Computed values

r²SCAN gives Zr₄PtAl [I422] a principal component of the electric field gradient at the zirconium site of -7.26 ×10²¹ V/m², an asymmetry parameter of the electric field gradient at Zr of 0.99, a Zr quadrupolar coupling constant CQ (absolute value) of 30.9 MHz, a highest nuclear quadrupole resonance frequency of zirconium of 8.19 MHz, a principal component of the electric field gradient at the aluminum site of 1.66 ×10²¹ V/m² and an asymmetry parameter of the electric field gradient at Al of 0.00.
r²SCAN predicts that La₂PtZn₃Ga₄ [P4̄m2] has a principal component of the electric field gradient at the lanthanum site of -3.06 ×10²¹ V/m², an asymmetry parameter of the electric field gradient at La of 0.97, a La quadrupolar coupling constant CQ (absolute value) of 15.3 MHz and a highest nuclear quadrupole resonance frequency of lanthanum of 2.94 MHz.